First-principles data

compound & space group & method & result \\
\hline
BaB₂C₂ & I4/mcm & r2SCAN & average Ba Bader charge 1.38 e; average B Bader charge 1.81 e; average C Bader charge -2.50 e \\
KTlIn₂Cl₈ & I4̄ & r²SCAN+rVV10 & average K Bader charge 0.88 e; average Tl Bader charge 0.79 e; average In Bader charge 1.70 e; average Cl Bader charge -0.63 e \\
Sn₆SbSe₃S₂ & C2/m & r²SCAN+rVV10 & average Sn Bader charge 0.88 e; average Sb Bader charge -0.57 e; average Se Bader charge -0.88 e; average S Bader charge -1.03 e \\
Sc8RhPd2 & C2/m & r2SCAN & average Sc Bader charge 1.28 e; average Rh Bader charge -3.75 e; average Pd Bader charge -3.25 e \\
HgMn₄Cl₈ & C2/m & r²SCAN+U & average Hg Bader charge 0.03 e; average Mn Bader charge 1.46 e; average Cl Bader charge -0.74 e \\
Ca₂Y₃S₆ & C2/m & r2SCAN & average Ca Bader charge 1.50 e; average Y Bader charge 1.95 e; average S Bader charge -1.47 e \\
Mn3RhAs4 & P2/m & r2SCAN & average Mn Bader charge 0.91 e; average Rh Bader charge -0.11 e; average As Bader charge -0.66 e \\
CuC6H8O4·2H2O & P-1 & r²SCAN+rVV10 & average Cu Bader charge 1.26 e; average H Bader charge 0.24 e; average C Bader charge 0.57 e; average O Bader charge -1.25 e \\